Simulation summary

We ran r²SCAN on La2ZnTiO6 in P21/c and found that its mass per unit volume is 6.52 g cm⁻³, its energy relative to competing phases is 34 meV per atom and its cohesive energy E$_{c}$ is 6.34 eV per atom.
Measurements on Li2O3Ti (β, C2/c) find a density of 3.411 g/cm³ (ceramic, biphasic sample, nominal 90 mol% Li2O3Ti in Li4SiO4, XRD Rietveld refinement). When Li$_{2}$O$_{3}$Ti in C2/c, monoclinic is calculated with r2SCAN+U, the mass per unit volume is 3.52 g cm⁻³ and the energy relative to competing phases is 5 meV per atom.
When amorphous Hf$_{0.71}$Zr$_{0.19}$Si$_{0.1}$O$_{1.172}$N$_{0.552}$ is calculated with r2SCAN+rVV10 (remark: a learned potential made the glass), the mass density ρ$_{m}$ is 8.343 g cm⁻³, the tensile modulus is 152.762 GPa, the average coordination number of the cations is 5.853, the mean nearest-neighbour bond distance is 2.100 Å and the formation energy relative to the pure elements is -2.942 eV per atom.
When Mn2Ti2F15 in P21 is calculated with r2SCAN+U+rVV10, the mass per unit volume is 2.89 g cm⁻³.
When Ge$_{3}$Se$_{2}$Te in P3m1, trigonal is calculated with r2SCAN+rVV10, the mass per unit volume is 5.75 g cm⁻³, the energy relative to competing phases is 55 meV per atom and the cohesive energy E$_{c}$ is 3.48 eV per atom.
When Ni$_{4}$Se$_{2}$Ta$_{5}$ in I4/mmm, tetragonal is calculated with r2SCAN+rVV10, the mass per unit volume is 12.31 g cm⁻³, the energy relative to competing phases is 123 meV per atom, the cohesive energy E$_{c}$ is 6.42 eV per atom and the N(E$_{F}$) is 0.76 per eV per atom.
We ran r²SCAN on Fe$_{2}$VZn in Fm$\bar{3}$m, cubic and found that its mass per unit volume is 7.47 g cm⁻³, its energy relative to competing phases is 146 meV per atom, its cohesive energy E$_{c}$ is 3.83 eV per atom and its N(E$_{F}$) is 1.25 per eV per atom.
Measurements on TeO3 (R-3c) find a density of 5.07 g/cm³. When TeO3 in R-3c is calculated with r²SCAN, the mass per unit volume is 6.32 g cm⁻³, the energy relative to competing phases is -52 meV per atom and the cohesive energy E$_{c}$ is 3.63 eV per atom.
We ran r²SCAN on W3SiN5 in P321 and found that its mass per unit volume is 11.10 g cm⁻³, its energy relative to competing phases is 40 meV per atom, its cohesive energy E$_{c}$ is 6.54 eV per atom and its N(E$_{F}$) is 0.10 per eV per atom.
We ran r2SCAN+rVV10 on amorphous 71.8HfO$_{2}$·17.3Ta$_{2}$O$_{5}$·10.9Al$_{2}$O$_{3}$ (remark: a learned potential made the glass) and found that its mass density ρ$_{m}$ is 8.240 g cm⁻³, its tensile modulus is 137.895 GPa, its average coordination number of the cations is 5.974, its mean nearest-neighbour bond distance is 2.035 Å and its formation energy relative to the pure elements is -3.445 eV per atom.
When Cr$_{10}$GaNa$_{7}$O$_{20}$ in R3m, rhombohedral is calculated with r2SCAN+U, the mass per unit volume is 4.54 g cm⁻³.
We ran GGA-PBEsol on B$_{2}$Ba$_{2}$MgN$_{4}$ in I$\bar{4}$2d, tetragonal and found that its mass per unit volume is 4.15 g cm⁻³ and its energy relative to competing phases is 79 meV per atom.
When O$_{6}$RaSnW in Pc, monoclinic is calculated with r²SCAN, the mass per unit volume is 7.19 g cm⁻³, the energy relative to competing phases is 64 meV per atom and the cohesive energy E$_{c}$ is 5.75 eV per atom.
When Al$_{3}$RuTiW in Amm2, orthorhombic is calculated with r²SCAN, the mass per unit volume is 7.756 g cm⁻³, the average distance from each atom to its closest neighbor is 2.612 Å, the lattice parameter along the a axis is 4.306 Å, the lattice parameter b is 3.234 Å, the unit cell dimension c is 12.72 Å and the average nearest-neighbor distance at the 12-coordinate Ru site is 2.779 Å.
When Al2PAs in C2/m is calculated with r²SCAN, the mass per unit volume is 2.961 g cm⁻³, the average distance from each atom to its closest neighbor is 2.371 Å, the lattice parameter along the a axis is 13.51 Å, the lattice parameter b is 3.944 Å, the unit cell dimension c is 6.830 Å and the conventional unit-cell parameter β is 99.67 deg.
Experimentally, Cu2HgSiTe4 (tetragonal, I-42m) has a density of 6.5416 g/cm³ (calculated from X-ray cell). When Cu2HgSiTe4 in Pmn21 is calculated with r²SCAN, the mass per unit volume is 6.44 g cm⁻³, the energy relative to competing phases is 4 meV per atom and the cohesive energy E$_{c}$ is 2.89 eV per atom.